TlGaSSe (P63mc) by PET-OMat-S+D3(BJ) (machine-learned potential) => cell volume V 205.1 Å³, number of atoms in the cell 8
VAuAl (Cmcm) by r2SCAN => cell volume V 190.2 Å³, number of atoms in the cell 12, volume per atom 15.85 Å³
InGa5Sb6 (P3m1) by PET-OMAD-S (machine-learned potential) => cell volume V (12 atoms) 354.0 Å³
LaNF2 (Immm) by r2SCANh => cell volume V (16 atoms) 337.9 Å³